{"compound": "La2IrBr", "space_group": "R-3m", "method": "r2SCAN+rVV10", "mean Bader basin volume (La) [Å³]": 24.1, "mean Bader basin volume (Ir) [Å³]": 33.2, "mean Bader basin volume (Br) [Å³]": 36.2}